At the r2SCAN+rVV10 level, C8H8AgN3O3 (space group P-1) shows a hole effective mass at 5° from the c axis of 1.2 mₑ, a hole mass mh at 14 degrees from [1−10] of 6.5 mₑ and a hole mass mh at 22 degrees from [110] of 17 mₑ. According to DFT (r2SCAN), Tl2ScIO8 (space group Cmmm) has a hole effective mass along a of 0.43 mₑ and a hole mass parallel to the c-axis of 1.6 mₑ. According to r2SCAN+rVV10, 3R-Lu2CCl2 has an effective mass of holes in the a–b plane of 1.6 mₑ and a hole mass parallel to the c-axis of 41 mₑ. At the r2SCAN+rVV10 level, RbGdTe4 (space group P4/nbm) shows an effective mass of holes in the a–b plane of 0.31 mₑ and a hole mass parallel to the c-axis of 41 mₑ. According to DFT (r2SCAN), CaCuScTe2S (space group Cmcm) has a hole effective mass along a of 0.20 mₑ, a b-axis hole effective mass of 0.55 mₑ and a hole mass parallel to the c-axis of 3.0 mₑ. At the DFT (r2SCAN) level, YCuW2O8 (space group P2/c) shows a m* of holes at 12° from the normal to (001) of 1.7 mₑ, an effective hole mass along a direction 12° from the a axis of 4.2 mₑ and a b-axis hole effective mass of 8.1 mₑ. At the r2SCAN+rVV10 level, C8H6MoO3 (space group P21/c) shows a b-axis hole effective mass of 9.4 mₑ, an effective hole mass mh parallel to [10−1] of 31 mₑ and an effective hole mass mh parallel to [101] of 48 mₑ. At the r2SCAN+U level, LiZn2Mn3O8 (space group C2/m) shows a mh* (12° from a*) of 1.0 mₑ, a b-axis hole effective mass of 2.8 mₑ and a hole effective mass at 12° from the c axis of 3.4 mₑ.